formula & space group & theory & remark & result \\
\hline
spinel Rh$_{2}$CoO$_{4}$ & - & DFT-PBEsol & other calculations of this phase find no net moment & total magnetic moment per formula unit 3.00 μB \\
SnFeIr$_{2}$ & I4/mmm, No. 139 & DFT-r2SCAN & - & magnetic moment 4.10 μB/formula unit \\